DFT results

Hf3TiPt6 intermetallic (space group Amm2) / r2SCAN / unit cell volume 342.0 Å³ / number of formula units Z 2
V5B2P (space group I4/mcm) / PBE / unit-cell volume 348.2 Å³ / number of atoms in the cell 32
InBAsSb (space group R3m) / revPBE / cell volume V (hexagonal axes) 289.4 Å³ / number of formula units Z 3 / volume per atom 24.12 Å³
Zr4CoNiPt2 intermetallic (space group Pm) / HSE03 / cell volume V (8 atoms) 141.6 Å³ / volume per atom 17.70 Å³
ordered Ge0.5Si0.5O2 (space group Cmmm) / revPBE / cell volume 107.6 Å³ / number of atoms in the cell 12
rubidium indium copper nitride (RbInCuN2) (space group P-4m2) / LDA / cell volume (Z = 1) 93.22 Å³
Ni5Cu intermetallic (space group P4/mmm) / PET-OMat-S (machine-learned potential) / unit cell volume 65.48 Å³ / number of atoms in the cell 6 / volume per atom 10.91 Å³
ordered Ge0.25Si0.75 (space group Pm) / rev-vdW-DF2 / cell volume (12 atoms) 253.0 Å³ / volume per atom 21.08 Å³
V5Cu (space group P4/mmm) / HSE06 / unit-cell volume (Z = 1) 77.60 Å³
actinium copper nickel oxide (Ac2CuNiO6) (space group Fm-3m) / r2SCAN / cell volume (40 atoms) 474.4 Å³
gallium aluminum antimonide (Ga2AlSb3) (space group P3m1) / PBE / cell volume (Z = 1) 180.5 Å³
barium metatantalate (space group C2/m) / r2SCAN / unit cell volume (Z = 2) 282.1 Å³
ordered Al0.5Ga0.5N (space group R3m) / PET-OMAD-S+D3(BJ) (machine-learned potential) / volume of the unit cell (hexagonal axes) 257.9 Å³ / number of atoms in the cell 24
Li7B18Cl (space group Amm2) / r2SCAN / volume of the conventional unit cell (52 atoms) 490.9 Å³ / volume per atom 9.440 Å³
NiAs-type magnesium sulfide / MACE-MPA-0 (machine-learned potential) / conventional cell volume (4 atoms) 71.29 Å³
TiMo2 (space group Fmmm) / PBEsol / volume of the unit cell 184.7 Å³ / number of formula units Z 4
rubidium indium phosphide (RbInP) (space group C2/m) / HSE06 / unit cell volume 350.7 Å³ / number of formula units Z 4
Ca4Cu2S3O3 (space group C2) / PBEsol / conventional cell volume 395.9 Å³ / number of atoms in the cell 24
Tl2HgSiSe4 (space group I-42m) / PBEsol / unit cell volume 497.4 Å³ / number of formula units Z 2
GeO2 (space group C2/m) / r²SCAN+rVV10 / conventional cell volume (72 atoms) 1521 Å³
titanium vanadium oxide (TiVO4) (space group Pnc2) / PBEsol / unit cell volume (12 atoms) 118.3 Å³
Ti2AgAl3 intermetallic (space group R-3m) / PBEsol / cell volume V (hexagonal axes) 286.9 Å³ / number of atoms in the cell 18
AuNb(PO4)2 (space group C2/m) / r2SCAN / cell volume 386.4 Å³ / number of formula units Z 2
EuGe2-type strontium digermanide / r2SCAN / unit-cell volume (Z = 1) 76.08 Å³ / volume per atom 25.36 Å³